DFT results

In the lab, FeO4Sb2 (P42/mbc) shows an ordered moment of 3.8 μB (for Fe, 4.2 K). With r2SCAN+U, we obtain for schafarzikite (FeO4Sb2) a maximum magnetic moment on an individual atom of 3.47 μB, a saturation magnetization of 0.00 T and a FM stabilisation energy against the most favourable competing order of -15 meV per magnetic atom.